DFT results

Compound	Space group	Functional	Result
AgCu2Ge	Fm-3m, no. 225	DFT-LDA	V/N 13.5 Å³/atom
CoBe3B2	P6/mmm, no. 191	r2SCAN meta-GGA	volumetric mass density 4.12 g/cc; cohesion energy 4.60 eV per atom; total DOS at the Fermi energy 0.30 per eV per atom
ZnBeSe2	I-42d	HSE06 hybrid DFT	calculated direct band gap 3.57 eV; volumetric mass density 4.83 g/cc; decomposition energy ΔEd (compound minus competing phases) 13 meV/atom
MgIrZn2	I4/mmm	a learned potential, at 300 K with vibrations, on a structure that the potential relaxed and DFT didn't	MLIP atomic volume at 300 K with phonon contributions 14.50 Å³/atom